Calculations on amorphous Al2Si2O7 on monolayer MoS2 with dielectric-dependent PBE0 (remark: a learned potential made the glass; this method failed its lab check) yield a computed electronic band gap of the insulating layer of 8.554 eV.